Computed values

InRhSc4 in F-43m; r2SCAN meta-GGA; bulk modulus B0: 81 GPa
Pb2InP3O11 in P21/c; r2SCAN meta-GGA; bulk modulus B0: 58 GPa
V2ZnCuO7 in C2; r2SCAN meta-GGA; bulk modulus B0: 67 GPa
InNbTaC in P-3m1; r2SCAN meta-GGA; bulk modulus B0: 179 GPa